{"formula": "Rb3TlZn2F8", "sg": "P-3m1", "xc": "r2SCAN", "cell volume [Å³]": 281.5, "number of formula units Z": 1}
{"formula": "GaB4N5", "sg": "R3m", "xc": "r2SCAN", "unit cell volume (hexagonal axes, Z = 3) [Å³]": 207.7}
{"formula": "KYbSiS4", "sg": "P2_1", "xc": "PBEsol", "volume of the conventional unit cell (Z = 2) [Å³]": 333.1}
{"formula": "AcIrSe3", "sg": "Pnma", "xc": "r2SCAN", "cell volume [Å³]": 472.8, "number of atoms in the cell": 20}
{"formula": "Bi3SbTe6", "sg": "R3m", "xc": "r2SCAN+D4", "unit cell volume (hexagonal axes) [Å³]": 1045, "number of atoms in the cell": 30}
{"formula": "GaN", "xc": "AM05", "unit-cell volume (Z = 2) [Å³]": 45.60, "volume per atom [Å³]": 11.40}
{"formula": "InBi", "sg": "P4_2/mnm", "xc": "PET-OMAD-S (machine-learned potential)", "cell volume [Å³]": 321.4, "number of atoms in the cell": 8}
{"formula": "FrRbAg2Te2", "sg": "P-3m1", "xc": "r2SCAN", "conventional cell volume (6 atoms) [Å³]": 220.9}
{"formula": "Bi3CuO6", "sg": "P2/m", "xc": "r2SCAN+U", "unit cell volume (Z = 1) [Å³]": 146.0}
{"formula": "Nb2Co3Zn", "sg": "P6_3/mmc", "xc": "r2SCAN", "unit-cell volume (12 atoms) [Å³]": 162.8}
{"formula": "ordered Ba0.5Ca0.5InAlTe4", "sg": "P422", "xc": "PBEsol", "conventional cell volume [Å³]": 474.3, "number of atoms in the cell": 14}
{"formula": "Rb2AcYSe4", "sg": "P2/m", "xc": "SevenNet-l3i5 (machine-learned potential)", "unit cell volume [Å³]": 274.2, "number of atoms in the cell": 8}
{"formula": "Rb2TiBr4I2", "sg": "C2/m", "xc": "HSE06", "unit-cell volume (Z = 2) [Å³]": 671.4}
{"formula": "TiV2NbSi8", "sg": "Pmm2", "xc": "PBE", "cell volume V [Å³]": 167.2, "number of atoms in the cell": 12}
{"formula": "KMoO3", "sg": "Cmmm", "xc": "r2SCAN", "cell volume V (20 atoms) [Å³]": 263.0}
{"formula": "ScTi2N2", "sg": "C2/m", "xc": "r2SCAN", "unit-cell volume [Å³]": 243.2, "number of atoms in the cell": 20}
{"formula": "rocksalt CdO", "xc": "PET-OMat-S (machine-learned potential)", "unit cell volume [Å³]": 109.5, "number of formula units Z": 4, "volume per atom [Å³]": 13.69}
{"formula": "Bi2SO5", "sg": "P1", "xc": "r2SCAN", "unit-cell volume [Å³]": 115.3, "number of atoms in the cell": 8}
{"formula": "La3Pd2Ag3", "sg": "Cmcm", "xc": "r2SCAN", "cell volume (Z = 4) [Å³]": 779.5, "volume per atom [Å³]": 24.36}
{"formula": "Nb2ZrC3", "sg": "Immm", "xc": "r2SCAN", "unit cell volume (12 atoms) [Å³]": 141.5}
{"formula": "Ir4Sb4TeSe3", "sg": "R3", "xc": "PBEsol", "unit cell volume (hexagonal axes) [Å³]": 730.4, "number of formula units Z": 3, "volume per atom [Å³]": 20.29}
{"formula": "Ba2OS", "sg": "R-3m", "xc": "WC", "unit-cell volume (hexagonal axes) [Å³]": 309.0, "number of formula units Z": 3}
{"formula": "Sc2CuHg", "sg": "Fm-3m", "xc": "r2SCAN", "unit cell volume (16 atoms) [Å³]": 308.8}
{"formula": "CuHgSCl", "sg": "Pmma", "xc": "r2SCAN+rVV10", "unit cell volume [Å³]": 353.6, "number of atoms in the cell": 16}
{"formula": "PdCu2Sn2", "sg": "P-6m2", "xc": "r2SCAN", "cell volume (5 atoms) [Å³]": 89.92, "volume per atom [Å³]": 17.98}
{"formula": "NiAu6Zn", "sg": "P4/mmm", "xc": "r2SCAN", "cell volume V (8 atoms) [Å³]": 129.8}
{"formula": "ordered AlSe0.5S0.5", "sg": "R3m", "xc": "rev-vdW-DF2", "cell volume V (hexagonal axes, 12 atoms) [Å³]": 280.8}
{"formula": "Bi2S2ICl", "sg": "Pmn2_1", "xc": "PBE+D3(BJ)", "volume of the unit cell [Å³]": 330.3, "number of formula units Z": 2}
{"formula": "Zn5CN2", "sg": "P2221", "xc": "r2SCAN+rVV10", "volume of the unit cell (80 atoms) [Å³]": 1079}
{"formula": "CuAuSn", "sg": "I4/mmm", "xc": "LDA", "volume of the unit cell [Å³]": 208.3, "number of formula units Z": 4}
{"formula": "ordered BeGeAs1.5P0.5", "sg": "C2", "xc": "r2SCAN", "volume of the unit cell [Å³]": 306.6, "number of atoms in the cell": 16}
{"formula": "Ce2TaPO8", "sg": "Cm", "xc": "PBE", "unit cell volume (24 atoms) [Å³]": 298.9, "volume per atom [Å³]": 12.45}